Calculated properties

MACE-MPA-0 (machine-learned potential) predicts that CdSb2 (I4122) has a volume of the unit cell (Z = 4) of 403.8 Å³.